Calculations on a neutral B vacancy in Sr3Sc(BO3)3 (R-3) (B-rich) with DFT (r2SCAN) yield an unrelaxed E_form of 10.78 eV and a total moment difference (final − initial) of 1 μ_B.
With DFT (PBEsol), we obtain for CdPb2Se4Sn (R-3m, no. 166) (remark: doubtful: the gap is so narrow that the bands may be crossed or inverted) a theoretical minimum direct band gap of 0.088 eV.
With r2SCAN+rVV10 shifted to the HSE06 gap, we obtain for C26H36Al2Cl6N2 (P-1, no. 2) a theoretical offset of the absorption onset above the band gap of 0.02 eV, an E_onset (direct absorption, α = 10/μm) of 2.30 eV, a direct contribution to the absorption coefficient at 589 nm of 2.2 per μm and a photovoltaic efficiency limit of a 0.5 μm film from direct optical transitions of 10.5 %.
Calculations on P vacancy in Ga3Al2P3S3 (Pmm2) (site 1c at 0.5 0 0.74) with r2SCAN with HSE06 band edges (remark: further charges may be stable) yield a (3+/+) transition level above the valence band of 0.16 eV, a (3+/+) transition level below the conduction band of 2.51 eV, a (+/0) donor level above the valence band of 1.12 eV, a donor ionization energy (+/0) of 1.55 eV, an acceptor ionization energy (0/-) of 1.14 eV and a (0/-) acceptor level below the conduction band of 1.53 eV.
Calculations on Ca6FNSiSn (F-43m, no. 216) with DFT (PBEsol) yield a modulus of rigidity (Hill average) of 43.48 GPa, an E_VRH of 102.0 GPa, a single-crystal elastic constant C11 of 107.9 GPa, a single-crystal elastic constant C12 of 24.15 GPa, a single-crystal elastic constant C44 of 44.58 GPa and a Poisson's ratio (Voigt–Reuss–Hill average) of 0.173.
With r2SCAN+rVV10, we obtain for ordered Mg0.5Zn0.5Se (R3m, no. 160) a m*_DOS (electrons) of 0.16 m0, an effective density of states for electrons at T = 300 K of 1.6e+18 cm^-3, an energy separation between the two lowest conduction bands of 1.95 eV, a hole mass of 0.86 m0, a hole DOS effective mass of 2.2 m0 and a valence band effective density of states Nv at 300 K of 8e+19 cm^-3.
With rSCAN, we obtain for BiK2Mg2Sb (P21/m, no. 11) (remark: doubtful: it includes the strain energy of another functional's geometry) an E − E(P4mm ordering) of -0.449 meV atom⁻¹.
Calculations on MgZrTi3S8 (R-3m) with DFT (r2SCAN) yield a K of 48.8 GPa.
With DFT (r2SCAN), we obtain for CuLa2Rh4Sb3 (P-4m2, no. 115) a Bader partial charge averaged over La sites of 1.60 e, a Bader partial charge averaged over Rh sites of -0.79 e, a Bader partial charge averaged over Cu sites of -0.01 e and a Bader partial charge averaged over Sb sites of 0.00 e.
Calculations on cubic ZrC(100) deposited on hexagonal La(0001) with r2SCAN+rVV10 yield a work per unit area to separate the interface into two free surfaces of 2.11 J m-2, a minimum distance across the interface d_min of 2.60 Å and a work function of the film minus that of the substrate of 0.720 eV.
Calculations on CuGaMgPd (F-43m, no. 216) with SCAN yield a DOS within ~0.2 eV of EF of 0.283 states/eV per atom and an average band velocity magnitude at EF of 11.39 10⁵ m/s.
With DFT (r2SCAN), we obtain for zirconium ditelluride (C2/m, no. 12) a DOS within ~0.4 eV of EF of 0.317 states/eV per atom, a modulus of rigidity (Hill average) of 29.91 GPa, an E_VRH of 75.90 GPa, a Poisson's ratio (Voigt–Reuss–Hill average) of 0.269, a longitudinal wave velocity of the polycrystalline aggregate of 3.666 km/s and a transverse elastic wave velocity in the polycrystal of 2.062 km/s.
With hybrid DFT (HSE06), we obtain for ordered Cd0.2Zn0.8Se0.4Te0.6 (R3m, no. 160) (+2% uniaxial strain along [1-100], other dimensions held) (remark: without LO-TO splitting) an ω_max(Γ) of 219 cm-1.
Calculations on tantalum diantimonide (C2/m, no. 12) with HSE06 + spin-orbit coupling yield an intrinsic Seebeck coefficient along the least conductive principal axis at 300 K of -28 μV/K, an intrinsic Seebeck coefficient along the least conductive principal axis at 600 K of -41 μV/K and an intrinsic Seebeck coefficient along the least conductive principal axis at 900 K of -34 μV/K.
Calculations on In2SSe2 (I41md, no. 109) with DFT (r2SCAN) (remark: signs depend on the cell's orientation) yield a nonlinear optical coefficient d33 of 10.6 pm/V and a nonlinear optical coefficient d31 of -4.63 pm/V.
With DFT (r2SCAN), we obtain for IrMoRh4 (Cmmm, no. 65) an avg. Bader vol. (Mo) of 11.8 Å³, an avg. Bader vol. (Rh) of 14.2 Å³ and an avg. Bader vol. (Ir) of 15.6 Å³.
Calculations on Al6Ni5Pt (Cmmm, no. 65) with DFT (r2SCAN) yield a density of states at the Fermi energy of 0.38 per eV per atom.
With MGGAC, we obtain for the (100) surface of AgGaS2 (Pmn21) (3.9 Å film) a theoretical minimum direct band gap of 2.713 eV. Experimentally, bulk AgGaS2 (chalcopyrite, I-42d) has a band gap of 2.69 eV (300 K, direct).
With DFT (r2SCAN), we obtain for FeGa2Ta6 (P-62m, no. 189) an orbital-resolved DOS at EF for Ta 5d (eV⁻¹ per Ta atom) of 0.50, an orbital-resolved DOS at EF for Fe 3d (eV⁻¹ per Fe atom) of 0.65, an orbital-resolved DOS at EF for Ga 4s (eV⁻¹ per Ga atom) of 0.007 and an orbital-resolved DOS at EF for Ga 4p (eV⁻¹ per Ga atom) of 0.090.
With r2SCAN with HSE06 band edges, we obtain for c-BN(001) contacted by InP3 (remark: this method failed its lab check) an electron Schottky barrier of 3.21 eV and a hole Schottky barrier of 2.57 eV.
Calculations on As2Eu3S8 (R-3c, no. 167) with r2SCAN+U yield an average spin moment per Eu atom including induced moments of 6.98 μ_B.
With r2SCAN + spin-orbit coupling, we obtain for hole carriers in K2Mg5Sn3 (I4/mmm, no. 139) (remark: The undoped crystal's own electrons and holes change the coefficient by 10 μV/K or more up to 10²¹ per cm³ at 300 K, up to 10²¹ at 600 K and up to 10²¹ at 900 K, and the second set's often at heavier doping and lower temperature too. Those values, of which some even have their sign reversed, hang on the overlap, and on giving electrons and holes the same relaxation time. r2SCAN can close a real gap. HSE06 gives these bands no gap) a thermopower at 300 K for a doping level of 1e+19 cm⁻³ of 2 μV/K, a thermopower at 300 K for a doping level of 1e+20 cm⁻³ of 12 μV/K and a thermopower at 300 K for a doping level of 1e+21 cm⁻³ of 16 μV/K.
Calculations on Bi6FeTi4O18 (Fmm2) with r2SCAN+U yield a hole mass parallel to the c-axis of 8.3 m0 and a hole effective mass along [100] of 30 m0.
Calculations on C4F2LiN4P (Pbcm, no. 57) with DFT (r2SCAN) yield a 2p-projected electron count per C site in the occupied bands of 2.6, an occupied C 2p band centre relative to the VBM of -1.73 eV, a 3p-projected electron count per P site in the occupied bands of 1.9, an occupied P 3p band centre relative to the VBM of -6.57 eV, a 2p-projected electron count per N site in the occupied bands of 3.5 and an occupied N 2p band centre relative to the VBM of -0.93 eV.